First-principles data

the monoclinic NbTe2(20-1) surface was studied in r²SCAN+rVV10, where its work function Φ equals 5.0 eV.
Within r2SCAN, the Nb5AlSn2(101) surface (I4/mcm) (top layer Nb, then Sn) is found to have a γ_surf of 1.9 J/m^2.
Within r²SCAN+rVV10, TlAgTcBr6 (P312) is found to have an average Bader charge of Tl of 0.72 e, an average Bader charge of Ag of 0.54 e, an average Bader charge of Tc of 1.42 e and an average Bader charge of Br of -0.45 e.
BaPbSi3O9 (P-6c2) was studied in r2SCAN, where its crystallographic density Dx equals 4.68 g/cm^3, its E_compound − E_competing phases equals -3 meV per atom and its E_coh equals 5.85 eV atom⁻¹.
Within r²SCAN+rVV10, KDyS2(10-14) on barium stannate (110), coincidence cell 4 is found to have a separation work of 0.829 J/m^2, a d_min (film–substrate) of 2.22 Å and an interface dipole potential step ΔV of -0.0263 eV.
Within r2SCAN, PbPtSe (P2_13) is found to have an incompressibility of 102 GPa.
MnPS4 (C2/m) was studied in r²SCAN+rVV10, where its distance between the nearest phosphorus and sulfur atoms equals 2.26 Å and its distance between the nearest manganese and sulfur atoms equals 2.29 Å.
Within r2SCAN, Na2Mo3Te3O16 (C2) is found to have a strongest IR peak position of 704 1/cm, an intensity of the strongest infrared line of 3224 km/mol, a total IR intensity of 21351 km/mol and a highest longitudinal-optic (LO) polar mode frequency of 956 1/cm.
Within r2SCAN, YMg2Al9 (R-3m) is found to have an average Bader charge of Y of 1.51 e, an average Bader charge of Mg of 1.53 e and an average Bader charge of Al of -0.51 e.
Ag4InF8 (R-3m) was studied in r2SCAN, where its mean Bader atomic volume of silver equals 18.5 Å3, its mean Bader atomic volume of indium equals 11.4 Å3 and its mean Bader atomic volume of fluorine equals 15.2 Å3.
Within r²SCAN+U, Fr2LiEuI6 (Fm-3m) is found to have a mean combined spin moment of each Eu atom and the polarization it induces of 6.07 μB.
Within r2SCAN, Sr2IrIn8 (P4/mmm) is found to have a per-atom electron population of the occupied Ir(5d) states of 8.2, a centre of gravity of the occupied Ir 5d states with respect to the Fermi energy of -2.42 eV, a per-atom electron population of the occupied In(5s) states of 1.3, a centre of gravity of the occupied In 5s states with respect to the Fermi energy of -5.23 eV, a per-atom electron population of the occupied In(5p) states of 2.1 and a centre of gravity of the occupied In 5p states with respect to the Fermi energy of -2.68 eV.
Within r2SCAN, Rb4AcPa3O12 (Im-3m) is found to have an imaginary dielectric function ε2 (interband only) at 3 eV of 0.16 and an imaginary dielectric function ε2 (interband only) at 5 eV of 2.4.
LiTl2Np3O12 (R-3m) was studied in r²SCAN with spin–orbit coupling, where its spin-splitting energy ΔE (VB) equals 0.00 meV, its k-linear spin-splitting coefficient of the valence band equals 0.00 eV Å, its spin splitting ΔCB equals 0.00 meV and its spin-splitting parameter α of the conduction band equals 0.00 eV Å.
Within r²SCAN+rVV10, P4/mmm NbIr(101) on R-3c AlF3(0001) is found to have a d_min (film–substrate) of 2.09 Å and an interface dipole potential step ΔV of -2.41 eV.
Within r2SCAN, Ti3Rh5Pd (P63/mcm) is found to have a formation enthalpy of -0.7 eV atom⁻¹.
Within r²SCAN+U, MgCm2VO6 (C2/m) is found to have an electron m* at 9° relative to the a axis of 2.8 m₀, an electron effective mass at 9° from the normal to the ab plane of 3.5 m₀ and an electron effective mass along b of 3.7 m₀.
Within r2SCAN, Ca2Pd3Ga4Ge (P-4m2) is found to have a per-atom electron population of the occupied Pd(4d) states of 9.3, a centre of gravity of the occupied Pd 4d states with respect to the Fermi energy of -3.48 eV, a per-atom electron population of the occupied Ga(4s) states of 1.2, a centre of gravity of the occupied Ga 4s states with respect to the Fermi energy of -6.49 eV, a per-atom electron population of the occupied Ga(4p) states of 2.3 and a centre of gravity of the occupied Ga 4p states with respect to the Fermi energy of -3.08 eV.
Ti2CrB2 (P4/mbm) was studied in r2SCAN, where its volume equals 11 Å3/atom.
Within r²SCAN+U, CuMn2O6 (P-31m) is found to have a magnitude of CQ(Mn) of 5.14 MHz, a max. NQR freq. (Mn) of 1.42 MHz, a Vzz at the O nucleus of -7.30 ×10²¹ V/m², an EFG asymmetry parameter η at the O site of 0.42, a magnitude of CQ(O) of 4.52 MHz and a max. NQR freq. (O) of 1.31 MHz.
Within r²SCAN+rVV10, lithium sulfide (110) on monoclinic gallium oxide (100) is found to have a separation work of 0.796 J/m^2, a d_min (film–substrate) of 2.00 Å and an interface dipole potential step ΔV of -0.595 eV.
Within r2SCAN, NdTa7O19 (P-6c2) is found to have a mean Bader atomic volume of neodymium of 17.1 Å3, a mean Bader atomic volume of tantalum of 8.9 Å3 and a mean Bader atomic volume of oxygen of 13.2 Å3.
amorphous Ge33S31Te29Se7 was studied in r²SCAN+rVV10 (remark: a learned potential made the glass), where its mass density ρm equals 4.15 g/cm^3.
La3Ir4Ge4 (Immm) was studied in r2SCAN, where its shear modulus μ equals 52.4 GPa, its modulus of elasticity equals 139 GPa, its ν equals 0.33, its crystallographic density Dx equals 10.8 g/cm^3, its bulk modulus equals 132 GPa and its universal anisotropy index A^U equals 0.20.